Calculated properties

Na5TlO4 (sodium thallium oxide) [Pbca, orthorhombic]
functional: r²SCAN
electric field gradient (EFG) Vzz at thallium nuclei: -14.7 ×10²¹ V/m²
asymmetry parameter of the electric field gradient at Tl: 0.37

Y-Mg-Ga compound Y6Mg5Ga [Cmmm, orthorhombic]
functional: r²SCAN
electric field gradient (EFG) Vzz at gallium nuclei: 0.70 ×10²¹ V/m²
asymmetry parameter of the electric field gradient at Ga: 0.13
magnitude of the Ga quadrupole coupling constant: 2.89 MHz
highest ν_NQR(Ga): 1.45 MHz